First-principles data

Task: estimate the PET-MAD-S 1.6 (machine-learned potential) result for HfMoSiN (R3m).
Answer: cell volume V (hexagonal axes, Z = 3) 164.7 Å³